First-principles data

GaMnNiPd (space group F4̄3m, no. 216); DFT-r2SCAN; Mn 3d electron count per atom (filled states): 5.5; barycentre of the filled part of the Mn 3d band referenced to the Fermi energy: -3.11 eV; Ni 3d electron count per atom (filled states): 8.9; barycentre of the filled part of the Ni 3d band referenced to the Fermi energy: -1.97 eV; Pd 4d electron count per atom (filled states): 9.3; barycentre of the filled part of the Pd 4d band referenced to the Fermi energy: -3.98 eV